First-principles data

tetragonal Ta3W2 (I4/mmm) was studied in r²SCAN, where its total spin moment equals 0.00 μB per formula unit.
Within r²SCAN, orthorhombic ScMg4NbRh4 (Cmmm) is found to have a total spin moment of 0.00 μB per formula unit.
Within r²SCAN, monoclinic BaNi3Se4 (P2) is found to have a total spin moment of 0.00 μB per formula unit.
orthorhombic Li3C20Cl (Cmmm) was studied in r²SCAN, where its total spin moment equals 0.00 μB per formula unit.
Within r²SCAN, cubic RuCrCoGa (F-43m) (remark: doubtful; other calculations of this phase find no net moment) is found to have a total spin moment of 2.15 μB per formula unit.
monoclinic Ca5CdO6 (C2/m) was studied in r²SCAN, where its total spin moment equals 0.00 μB per formula unit.
Within MS2, Sr2RuAlSe6 (Fm-3m) (remark: another spin order may be lower) is found to have a total spin moment of 2.46 μB per formula unit.
Within r²SCAN+rVV10, orthorhombic CsLuCdTe3 (Cmcm) is found to have a total spin moment of 0.00 μB per formula unit.